First-principles data

crystal  space group  theory  remark  energy of mixing ΔE_mix (reference states: ZnN6 and CdN6, both in space group C2) [meV/atom]
ZnCdN12  P1, #1  PET-MAD-S 1.6 (machine-learned potential)  doubtful: the cell and its end members may not have kept one structure  4.964